Simulation summary

At the r2SCAN+U+rVV10 level, CoSn2F6·6H2O (P-1) shows a local magnetic moment on Co of 2.63 μB.